First-principles data

Q: What does PET-OMat-S (machine-learned potential) give for ordered Al0.5In0.5N (space group #8)?
A: The unit cell volume (24 atoms) is 313.4 Å³ and the volume per atom is 13.06 Å³.

Q: What does r²SCAN+rVV10 give for CuSnCd2Se4 (space group #44)?
A: The unit cell volume is 391.8 Å³ and the number of formula units Z is 2.

Task: estimate the r2SCAN meta-GGA result for Au14Ni27Ge10 (space group #147).
Answer: unit-cell volume 666.1 Å³ and number of atoms in the cell 51

Q: What does SevenNet-l3i5 (machine-learned potential) give for Zn3CoCa (space group #221)?
A: The unit-cell volume (5 atoms) is 96.71 Å³.

Q: What does r²SCAN+rVV10 give for phosphorus pentasulfide (P4S10) (space group #186)?
A: The unit-cell volume is 777.6 Å³ and the number of formula units Z is 2.

Task: estimate the r2SCAN meta-GGA result for ZnCo2Si (space group #225).
Answer: volume of the unit cell 173.1 Å³ and number of atoms in the cell 16

Task: estimate the DFT (PBEsol) result for CdKCO3F (space group #187).
Answer: unit-cell volume (7 atoms) 96.39 Å³ and volume per atom 13.77 Å³

Task: estimate the r2SCAN meta-GGA result for In8CoCa2 (space group #123).
Answer: unit cell volume 259.2 Å³ and number of formula units Z 1

Q: What does r²SCAN+rVV10 give for Ag3ReBr2Cl6 (space group C2/m)?
A: The unit cell volume is 579.4 Å³ and the number of atoms in the cell is 24.

Q: What does HSE06 hybrid DFT give for Ga3AlIn2As4Sb2 (space group #1)?
A: The unit cell volume (Z = 1) is 319.5 Å³.

Task: estimate the PET-OMat-S (machine-learned potential) result for α-TeO2 (space group P41212).
Answer: cell volume (Z = 4) 189.1 Å³

Task: estimate the PET-OMAD-S (machine-learned potential) result for Ga3CuP2Se2 (space group #115).
Answer: volume of the conventional unit cell (8 atoms) 166.0 Å³

Task: estimate the rev-vdW-DF2 result for PtLuTl2Te4 (space group #166).
Answer: cell volume (hexagonal axes, Z = 3) 727.9 Å³ and volume per atom 30.33 Å³

Q: What does DFT (PBE) give for BeRuSi (space group #107)?
A: The unit-cell volume is 67.80 Å³, the number of formula units Z is 2 and the volume per atom is 11.30 Å³.

Q: What does r²SCAN+D3(BJ) give for SnAl2Te (space group #122)?
A: The unit cell volume is 478.2 Å³, the number of atoms in the cell is 16 and the volume per atom is 29.89 Å³.

Task: estimate the r²SCAN+rVV10 result for VLi17CsSb5S24 (space group #1).
Answer: volume of the unit cell (Z = 1) 1081 Å³

Task: estimate the DFT (PBE) result for rock-salt TiC (space group Fm-3m).
Answer: volume of the unit cell 81.51 Å³, number of atoms in the cell 8 and volume per atom 10.19 Å³

Q: What does r²SCAN+rVV10 give for CaGeP2S6 (space group #4)?
A: The volume of the unit cell (20 atoms) is 438.0 Å³ and the volume per atom is 21.90 Å³.

Q: What does DFT-LDA give for MgO (space group Fm-3m)?
A: The conventional cell volume is 72.10 Å³ and the number of formula units Z is 4.

Task: estimate the r²SCAN+rVV10 result for Ba4Bi2N (space group I4/mmm).
Answer: unit cell volume (Z = 2) 522.5 Å³

Task: estimate the r2SCAN meta-GGA result for ErFe3N4 (space group I-42m).
Answer: unit cell volume 169.6 Å³ and number of atoms in the cell 16

Q: What does revPBE give for antifluorite lithium sulfide?
A: The conventional cell volume is 194.5 Å³ and the number of atoms in the cell is 12.

Q: What does r2SCAN meta-GGA give for LaGa2Ge2 (space group P-3m1)?
A: The volume of the unit cell (Z = 1) is 114.0 Å³ and the volume per atom is 22.80 Å³.

Q: What does HSE06 hybrid DFT give for AgTiZr2 (space group #123)?
A: The unit cell volume is 80.64 Å³ and the number of atoms in the cell is 4.

Task: estimate the EAM (force field) result for dhcp aluminum (space group #194).
Answer: volume of the unit cell 67.42 Å³ and number of atoms in the cell 4

Task: estimate the r2SCAN meta-GGA result for Zr2CoN2 (space group I4/mmm).
Answer: volume of the conventional unit cell 119.7 Å³ and number of atoms in the cell 10

Task: estimate the PBEsol+D3(BJ) result for zinc-blende AlAs (space group F-43m).
Answer: unit-cell volume 178.5 Å³ and number of atoms in the cell 8

Task: estimate the LAK result for alpha-potassium bifluoride (space group #140).
Answer: volume of the unit cell 204.4 Å³ and number of formula units Z 4

Task: estimate the r²SCAN+U+rVV10 result for TiGa2O4Se (space group #1).
Answer: unit cell volume (Z = 8) 874.2 Å³

Task: estimate the r2SCAN meta-GGA result for Ir7Sc (space group #225).
Answer: unit-cell volume 465.3 Å³ and number of formula units Z 4

Task: estimate the r2SCAN meta-GGA result for CdHfF6 (space group Fm-3m).
Answer: unit cell volume (Z = 4) 597.4 Å³

Task: estimate the DFT (PBE) result for SrAu (space group Pm-3m).
Answer: conventional cell volume (Z = 1) 56.78 Å³